First-principles data

Crystal	Symmetry	Functional	Result
Fr$_2$MgH$_4$	I4/mmm, No. 139	r2SCAN meta-GGA	electric field gradient V$_{zz}$ at Fr 6.64 ×10²¹ V/m²; η$_Q$(Fr) 0.00; electric field gradient V$_{zz}$ at Mg -2.47 ×10²¹ V/m²; η$_Q$(Mg) 0.00; magnitude of the Mg quadrupole coupling constant 11.9 MHz; highest-frequency Mg NQR line 3.56 MHz
RbCr$_3$S$_5$	C2/m, No. 12	r2SCAN meta-GGA	electric field gradient V$_{zz}$ at Rb -5.85 ×10²¹ V/m²; η$_Q$(Rb) 0.75; magnitude of the Rb quadrupole coupling constant 18.9 MHz; highest-frequency Rb NQR line 10.3 MHz
IrBiSb	P2$_1$/c, No. 14	r2SCAN meta-GGA	electric field gradient V$_{zz}$ at Bi -24.9 ×10²¹ V/m²; η$_Q$(Bi) 0.90; magnitude of the Bi quadrupole coupling constant 254 MHz; highest-frequency Bi NQR line 39.4 MHz; electric field gradient V$_{zz}$ at Sb -20.4 ×10²¹ V/m²; η$_Q$(Sb) 0.30
Sc$_2$Zn$_3$Ga	Pmm2, No. 25	r2SCAN meta-GGA	electric field gradient V$_{zz}$ at Ga 7.83 ×10²¹ V/m²; η$_Q$(Ga) 0.07; magnitude of the Ga quadrupole coupling constant 32.4 MHz; highest-frequency Ga NQR line 16.2 MHz
SrAg$_{11}$Zn	C2/m, No. 12	r2SCAN meta-GGA	electric field gradient V$_{zz}$ at Sr 0.28 ×10²¹ V/m²; η$_Q$(Sr) 0.47; magnitude of the Sr quadrupole coupling constant 2.06 MHz; highest-frequency Sr NQR line 0.337 MHz; electric field gradient V$_{zz}$ at Zn -4.80 ×10²¹ V/m²; η$_Q$(Zn) 0.30
Cd3ZnTe4	I-42m	r²SCAN+rVV10	electric field gradient V$_{zz}$ at Zn 0.00 ×10²¹ V/m²; electric field gradient V$_{zz}$ at Te 2.58 ×10²¹ V/m²; η$_Q$(Te) 0.54
LaGaZrO$_5$	C2/c, No. 15	r2SCAN meta-GGA	electric field gradient V$_{zz}$ at La 30.0 ×10²¹ V/m²; η$_Q$(La) 0.33; magnitude of the La quadrupole coupling constant 150 MHz; highest-frequency La NQR line 31.7 MHz; electric field gradient V$_{zz}$ at Ga 3.37 ×10²¹ V/m²; η$_Q$(Ga) 0.36
Cs5Au4Cl	Immm	r2SCAN meta-GGA	electric field gradient V$_{zz}$ at Cl -0.35 ×10²¹ V/m²; η$_Q$(Cl) 0.94; magnitude of the Cl quadrupole coupling constant 0.689 MHz; highest-frequency Cl NQR line 0.392 MHz